DFT results

Crystal, Symmetry, Theory, Remark, Net moment [μB/formula unit]
AlCrGeSe5, #12, r²SCAN+rVV10, the magnetic order is undecided, 0.00
HfZr2C, I4/mmm, r2SCAN meta-GGA, -, 0.00